At the r²SCAN with spin–orbit coupling level, p-type conduction in Al2Mg3N4 (C2/c, #15) shows a thermopower at 900 K for a doping level of 1e+18 cm⁻³ of 788 uV/K, a thermopower at 900 K for a doping level of 1e+19 cm⁻³ of 589 uV/K, a thermopower at 900 K for a doping level of 1e+20 cm⁻³ of 392 uV/K and a thermopower at 900 K for a doping level of 1e+21 cm⁻³ of 199 uV/K.
At the r²SCAN level, NiCr2S4 (C2/m) shows an electric field gradient V_zz at Ni of -1.70 ×10²¹ V/m², an EFG asymmetry (Ni) of 0.80, a size of the Ni NMR quadrupolar coupling C_Q of 6.68 MHz, a highest nuclear quadrupole resonance frequency of nickel of 3.67 MHz, an electric field gradient V_zz at Cr of -1.19 ×10²¹ V/m² and an EFG asymmetry (Cr) of 0.20.
At the r²SCAN level, B4FeHo (Pbam, #55) (remark: 4f moments left out; the magnetic order is undecided) shows a total magnetic moment per atom of 0.00 μB/atom.
According to r²SCAN, CrMo2V (Fm-3m, #225) has a 3d-projected local density of states at the Fermi level per eV per vanadium atom of 0.48, a 4d-projected local density of states at the Fermi level per eV per molybdenum atom of 0.34 and a 3d-projected local density of states at the Fermi level per eV per chromium atom of 0.68.